First-principles data

At the r2SCAN meta-GGA level, Na4In3AlS8 (R-3m, rhombohedral) shows an energy offset between the first and second valence bands of 0.07 eV. According to r2SCAN meta-GGA, BiSc3S6 (P21/m, monoclinic) has an energy offset between the first and second valence bands of 0.07 eV. At the r2SCAN meta-GGA level, Bi3CuS5 (C2/m, monoclinic) shows an energy offset between the first and second valence bands of 0.38 eV. According to r2SCAN meta-GGA, SrGeTeO6 (P312, trigonal) has an energy offset between the first and second valence bands of 0.03 eV. At the r2SCAN meta-GGA level, Ca2MgAl2Si3O12 (P-1, triclinic) shows an energy offset between the first and second valence bands of 0.01 eV. According to r2SCAN meta-GGA, Cs2NaAlH6 (Fm-3m) has an energy offset between the first and second valence bands of 0.64 eV. At the r2SCAN meta-GGA level, CdSbO2Cl (P21/m) shows an energy offset between the first and second valence bands of 0.72 eV. At the r2SCAN+rVV10 level, NaY2PaS6 (R3, rhombohedral) shows an energy offset between the first and second valence bands of 0.00 eV. According to r2SCAN+rVV10, PbO (Imm2) has an energy offset between the first and second valence bands of 0.50 eV. At the r2SCAN meta-GGA level, LiCuP2O6 (C2/c) shows an energy offset between the first and second valence bands of 0.43 eV. At the r2SCAN+rVV10 level, AgBiCl4 (C2/c, monoclinic) shows an energy offset between the first and second valence bands of 0.00 eV. According to r2SCAN+rVV10, Cs2CaCdCl6 (Fm-3m) has an energy offset between the first and second valence bands of 0.00 eV.